Calculated properties

In5GaP4Sb2 (space group Pmm2), -1.6% biaxial strain in the (010) plane by GGA-PBEsol -> ΔE vs. the undeformed cell 5.029 meV per atom, average in-plane normal stress (+ tensile, − compressive) -1.833 GPa
CrF₃·3H₂O (space group R3m) by r2SCAN+U+rVV10 -> net magnetization 0.2 μB per atom